Calculated properties

formula, system, theory, lowest zone-center optical phonon frequency (negative if imaginary) [1/cm]
Na3As-type Na3Sb, -1% biaxial strain parallel to (0001), DFT (PBEsol), 45.63